Computed values

Compound & Symmetry & Case & Functional & Peak τ-scaled power factor σS²/τ at 300 K [×10¹⁰ W/(m K² s)] & Peak τ-scaled power factor σS²/τ at 600 K [×10¹⁰ W/(m K² s)] & Peak τ-scaled power factor σS²/τ at 900 K [×10¹⁰ W/(m K² s)] \\
\hline
orthorhombic MgCd$_2$Se$_3$ & Imm2, No. 44 & electrons & r2SCAN + SOC & 1.6 & 4.2 & 7.6 \\